First-principles data

We ran r2SCAN meta-GGA on lithium carbodiimide (space group I4/mmm) (at 600 K) and found that its isochoric heat capacity is 2.98 MJ/(m³ K) and its heat capacity weighted anharmonic linewidth percent of frequency is 5.2.
When the W-Ni-Pt compound W3Ni4Pt2 (space group Immm) is calculated with revTPSS, the volume is 13.0 Å³ per atom.
When p-type carriers in CuGa2AsS2 (space group I-4m2) is calculated with r2SCAN + SOC (remark: The undoped crystal's own electrons and holes change the coefficient by 10 μV/K or more up to 10¹⁹ per cm³ at 600 K and up to 10¹⁹ at 900 K, and the second set's often at heavier doping and lower temperature too. Those values, of which some even have their sign reversed, hang on the gap, and on giving electrons and holes the same relaxation time. r2SCAN usually makes a gap too narrow. HSE06 gives these bands a gap of 1.14 eV), the highest power factor over relaxation time (300 K) is 13 ×10¹⁰ W/(m K² s), the highest power factor over relaxation time (600 K) is 36 ×10¹⁰ W/(m K² s) and the highest power factor over relaxation time (900 K) is 56 ×10¹⁰ W/(m K² s).
When PdGaS3 (palladium gallium sulfide) (space group R-3m) is calculated with r2SCAN+rVV10, the density is 4.76 g/cm³, the energy above competing phases is 120 meV/atom, the cohesive energy is 3.83 eV/atom and the states at Fermi level is 0.22 per eV per atom.